a-Ge24As10Sb8Te58 was studied in r2SCAN+rVV10 (remark: a learned potential made the glass; its conductivities tend to be high), where its Cahill-Pohl minimum thermal conductivity at 300 K equals 0.26 W/(m K), its Cahill-Pohl minimum thermal conductivity at high temperature equals 0.27 W/(m K), its longitudinal speed of sound equals 2.34 km/s and its transverse speed of sound equals 1.28 km/s. Within r2SCAN+rVV10, amorphous 32.9La2O3-57.1HfO2-10Sc2O3 (mol%) (remark: a learned potential made the glass) is found to have a Cahill-Pohl minimum thermal conductivity at 300 K of 0.80 W/(m K), a Cahill-Pohl minimum thermal conductivity at high temperature of 0.88 W/(m K), a longitudinal speed of sound of 4.62 km/s and a transverse speed of sound of 2.35 km/s. amorphous Al82La18 oxide was studied in r2SCAN+rVV10 (remark: a learned potential made the glass), where its Cahill-Pohl minimum thermal conductivity at 300 K equals 1.2 W/(m K), its Cahill-Pohl minimum thermal conductivity at high temperature equals 1.4 W/(m K), its longitudinal speed of sound equals 6.50 km/s and its transverse speed of sound equals 3.48 km/s. Within r2SCAN+rVV10, a-Si0.82Al0.18O0.456N0.969 (remark: a learned potential made the glass) is found to have a Cahill-Pohl minimum thermal conductivity at 300 K of 1.5 W/(m K), a Cahill-Pohl minimum thermal conductivity at high temperature of 2.2 W/(m K), a longitudinal speed of sound of 9.14 km/s and a transverse speed of sound of 5.22 km/s. Within r2SCAN+rVV10, amorphous 40.8Al2O3-33.3ZrO2-14.2K2O-11.7B2O3 (mol%) (remark: a learned potential made the glass) is found to have a Cahill-Pohl minimum thermal conductivity at 300 K of 1.0 W/(m K), a Cahill-Pohl minimum thermal conductivity at high temperature of 1.2 W/(m K), a longitudinal speed of sound of 5.81 km/s and a transverse speed of sound of 3.11 km/s. Within r2SCAN+rVV10, amorphous 31.6In2O3-22.8Al2O3-21.1Ga2O3-24.6SnO2 (mol%) (remark: a learned potential made the glass) is found to have a Cahill-Pohl minimum thermal conductivity at 300 K of 1.0 W/(m K), a Cahill-Pohl minimum thermal conductivity at high temperature of 1.2 W/(m K), a longitudinal speed of sound of 5.68 km/s and a transverse speed of sound of 2.87 km/s. Within r2SCAN+rVV10, amorphous 19.8Al2O3-37.1SiO2-28.7HfO2-14.4MgO (mol%) (remark: a learned potential made the glass) is found to have a Cahill-Pohl minimum thermal conductivity at 300 K of 1.1 W/(m K), a Cahill-Pohl minimum thermal conductivity at high temperature of 1.2 W/(m K), a longitudinal speed of sound of 5.51 km/s and a transverse speed of sound of 3.06 km/s. Within r2SCAN+rVV10, a-Sb31Ge7Se62 (remark: a learned potential made the glass; its conductivities tend to be high) is found to have a Cahill-Pohl minimum thermal conductivity at 300 K of 0.27 W/(m K), a Cahill-Pohl minimum thermal conductivity at high temperature of 0.27 W/(m K), a longitudinal speed of sound of 2.27 km/s and a transverse speed of sound of 1.24 km/s.